TiKCs$_{2}$F$_{6}$ (space group Immm), (101) slab, terminated by a half-occupied layer of K over Cs by r2SCAN+U (remark: The ionisation energy lies outside the usual range, so it may be wrong) → moment within spheres of topmost atoms (Ti) 0.70 μB
Pd$_{7}$Fe (space group I4/mmm), (114) slab, terminated by Pd7Fe over Pd7Fe by r2SCAN meta-GGA → moment within spheres of topmost atoms (Pd) 0.30 μB, moment within spheres of topmost atoms (Fe) 3.60 μB
Ta$_{3}$GdO$_{9}$ (space group C2/m), (201) slab, terminated by Gd over 2 O by r2SCAN meta-GGA → moment within spheres of topmost atoms (Gd) 6.81 μB
Ni$_{2}$GeO$_{4}$ (space group Fd-3m), (100) slab, terminated by a half-occupied layer of Ni$_{2}$O$_{4}$ over Ge by r2SCAN+U → moment within spheres of topmost atoms (Ni) 1.53 μB
V$_{2}$CuSrO$_{7}$ (space group Pnma), (100) slab, terminated by Sr over 2 O by r2SCAN meta-GGA → moment within spheres of topmost atoms (Cu) 0.68 μB
Cr$_{2}$P$_{5}$O$_{16}$ (space group P2/c), (001) slab, terminated by O over O and P by r2SCAN meta-GGA → moment within spheres of topmost atoms (Cr) 2.06 μB
IrSc$_{6}$Sb$_{2}$ (space group P-62m), (10-10) slab, terminated by Sc over Sb by r2SCAN meta-GGA → moment within spheres of topmost atoms (Sc) 0.19 μB
Co$_{2}$PuSi$_{2}$ (space group I4/mmm), (103) slab, terminated by Co over Si by r2SCAN meta-GGA → moment within spheres of topmost atoms (Pu) 4.91 μB
MnFeGe (space group P-3m1), (10-11) surface, ending in half a plane of Mn over Fe by r2SCAN meta-GGA → moment within spheres of topmost atoms (Mn) 3.71 μB, moment within spheres of topmost atoms (Fe) 2.81 μB
Cr$_{3}$NaO$_{8}$ (space group C2/m), (10-1) slab, terminated by 2 O over 2 O and Cr by r2SCAN+U → moment within spheres of topmost atoms (Cr) 0.05 μB
Fe$_{2}$YGe$_{2}$ (space group I4/mmm), (001) slab, terminated by a half-occupied layer of Y over Ge by r2SCAN meta-GGA → moment within spheres of topmost atoms (Fe) 2.76 μB
Ba2EuTaO6 (space group R-3), (11-20) surface, ending in half a plane of O over O by r2SCAN meta-GGA → moment within spheres of topmost atoms (Eu) 5.89 μB
Bi$_{2}$MnEr$_{6}$ (space group P-62m), (10-10) slab, terminated by Er over Bi by r2SCAN+rVV10 (remark: 4f moments left out) → moment within spheres of topmost atoms (Er) 0.15 μB, moment within spheres of topmost atoms (Mn) 3.52 μB